DFT-r2SCAN run on Y-Pd compound Y2Pd [I4/mmm] finished: magnetic moment per atom = 0.38 μB per atom
DFT-r2SCAN run on YAlGeO5 [Pbam] finished: magnetic moment per atom = 0.00 μB per atom
DFT-r2SCAN run on ZrZn3 [P63/mmc] finished: magnetic moment per atom = 0.00 μB per atom
r²SCAN+rVV10 run on Si2Te [Cmcm] finished: magnetic moment per atom = 0.00 μB per atom
r²SCAN+rVV10 run on Cd2Mn3SSe4 [R3m], in the Cd2Zn3SSe4 lattice finished: magnetic moment per atom = 1.50 μB per atom
r²SCAN+U run on Rb2VO(P2O7) [Pnma] finished: magnetic moment per atom = 0.08 μB per atom
DFT-r2SCAN run on Ag2NiO2 (silver nickel oxide) [C2/m] finished: magnetic moment per atom = 0.00 μB per atom
DFT-r2SCAN run on Sc6C3S [P2_1/m] finished: magnetic moment per atom = 0.08 μB per atom
DFT-r2SCAN run on Ba3Rh2IrO9 (barium rhodium iridium oxide) [R-3m] finished: magnetic moment per atom = 0.07 μB per atom
DFT-PBEsol run on Y4Fe3CoB4 (yttrium iron cobalt boride) [P-42m] finished: magnetic moment per atom = 0.00 μB per atom
DFT-r2SCAN run on BaCuPu2N4 [Cmcm] finished: magnetic moment per atom = 0.88 μB per atom
r²SCAN+rVV10 run on Na2W2O7 (sodium tungsten oxide) [Cmc2_1] finished: magnetic moment per atom = 0.00 μB per atom
DFT-r2SCAN run on Rb2Co2NpS4 (rubidium cobalt neptunium sulfide) [C2/m] finished: magnetic moment per atom = 0.11 μB per atom
PBEsol+SOC run on Ca-Mn-Bi compound CaMn2Bi2 [I4/mmm], pressure: 0.5 GPa finished: magnetic moment per atom = 0.00 μB per atom
DFT-PBEsol run on Sr3NiN2O [P4/mmm], +0.75% biaxial strain in the (001) plane finished: magnetic moment per atom = 0.00 μB per atom
DFT-r2SCAN run on Ca-La-Ni-Pt compound CaLa2Ni8Pt [R-3m] finished: magnetic moment per atom = 0.16 μB per atom
DFT-r2SCAN run on NbCo2Zn [Fm-3m] finished: magnetic moment per atom = 0.00 μB per atom
DFT-r2SCAN run on Ho5Ni19P12 (holmium nickel phosphide) [P-62m] (remark: 4f moments left out) finished: magnetic moment per atom = 0.00 μB per atom
DFT-r2SCAN run on Eu-Sn compound EuSn3 [Pm-3m] finished: magnetic moment per atom = 0.00 μB per atom
r²SCAN+rVV10 run on C20H18Fe3N4O18 [P-1] finished: magnetic moment per atom = 0.00 μB per atom
DFT-r2SCAN run on UHf3C4 (uranium hafnium carbide) [Pmmm] finished: magnetic moment per atom = 0.00 μB per atom
DFT-r2SCAN run on Rb2WF6 (rubidium tungsten fluoride) [P-3m1] (remark: the magnetic order is undecided) finished: magnetic moment per atom = 0.22 μB per atom
DFT-HSE06 run on GdCoGe3 (gadolinium cobalt germanide) [Cmmm] finished: magnetic moment per atom = 1.60 μB per atom
DFT-r2SCAN run on NiFe2Se4 (nickel iron selenide) [C2/m] finished: magnetic moment per atom = 0.00 μB per atom